First-principles data

CsAc(SeO3)2 in C2/c by DFT (r2SCAN) -> computed least direct gap 4.68 eV, computed band gap with spin-orbit coupling 4.66 eV
K3AlF6 (potassium hexafluoroaluminate) in Fm-3m by hybrid DFT (HSE06) -> computed least direct gap 8.71 eV, computed band gap with spin-orbit coupling 8.70 eV
C5H5N2NaO4 in P-1 by hybrid DFT (HSE06) -> computed least direct gap 3.09 eV, computed band gap with spin-orbit coupling 2.58 eV
RbErO2 in R-3m by r2SCAN0 (remark: 4f levels left out) -> computed least direct gap 6.41 eV
Ba2BiInSe5 in Cmc21, cell and ions relaxed in r2SCAN+rVV10 by evGW0 -> computed least direct gap 2.48 eV
NiSbF5 in P-1 by hybrid DFT (HSE06) -> computed least direct gap 5.36 eV, computed band gap with spin-orbit coupling 5.34 eV
ordered Mg0.5Zn0.5Se in R3m by GW (G0W0@r2SCAN) -> computed least direct gap 3.35 eV, quasiparticle weight at valence top 0.78, quasiparticle weight at conduction bottom 0.81, computed band gap with spin-orbit coupling 3.24 eV, computed least direct gap with spin-orbit coupling 3.24 eV
C7H8O2S in P-1 by hybrid DFT (HSE06) -> computed least direct gap 3.60 eV, computed band gap with spin-orbit coupling 3.55 eV
ScHS in P-6m2 by hybrid DFT (HSE06) -> computed least direct gap 1.71 eV, computed band gap with spin-orbit coupling 1.70 eV
Li2RaGeS4 in I-42m by hybrid DFT (HSE06) -> computed least direct gap 3.36 eV, computed band gap with spin-orbit coupling 3.36 eV, computed least direct gap with spin-orbit coupling 3.36 eV
YPuCl6 in C2 by hybrid DFT (HSE06) -> computed least direct gap 3.62 eV
Li4Cr2(HPO4)3(PO4) in P1 by r2SCAN+U -> computed least direct gap 0.88 eV
Rb2Au2PuSe4 in C2/m by hybrid DFT (HSE06) -> computed least direct gap 0.73 eV
NaAgBi2S4 in I-4m2 by DFT (r2SCAN) -> computed least direct gap 0.52 eV, computed band gap with spin-orbit coupling 0.00 eV
LaYO2Br2 in P4mm by hybrid DFT (HSE06) -> computed least direct gap 5.35 eV, computed band gap with spin-orbit coupling 5.21 eV, computed least direct gap with spin-orbit coupling 5.21 eV
SrHf(PO4)2 in C2/c by hybrid DFT (HSE06) -> computed least direct gap 6.95 eV, computed band gap with spin-orbit coupling 6.93 eV, computed least direct gap with spin-orbit coupling 6.93 eV
Rb3AuO (rubidium auride oxide) in P63/mmc by hybrid DFT (HSE06) -> computed least direct gap 2.03 eV, computed band gap with spin-orbit coupling 1.88 eV, computed least direct gap with spin-orbit coupling 1.96 eV
Li6NiCo(CO3)2(PO4)2 in Pm by hybrid DFT (HSE06) -> computed least direct gap 4.92 eV
CsCrF6 in R-3m by hybrid DFT (HSE06) -> computed least direct gap 2.87 eV
Sr3(SH)4S in P-3m1 by hybrid DFT (HSE06) -> computed least direct gap 4.54 eV, computed band gap with spin-orbit coupling 4.10 eV
Cs2MgGeSe4 in I-42m by HSE06+D3 -> computed least direct gap 3.24 eV, computed band gap with spin-orbit coupling 2.84 eV, density 4.71 g/cm³, energy above competing phases 34 meV/atom
Tl2MgTe2 in Ibam by hybrid DFT (HSE06) -> computed least direct gap 1.81 eV, computed band gap with spin-orbit coupling 1.46 eV, computed least direct gap with spin-orbit coupling 1.50 eV
K7O2I3 in Cmmm by r2SCAN+rVV10 -> computed least direct gap 1.57 eV, computed band gap with spin-orbit coupling 1.57 eV
Rb4BrClF2 in Imma by r2SCAN+rVV10 -> computed least direct gap 5.00 eV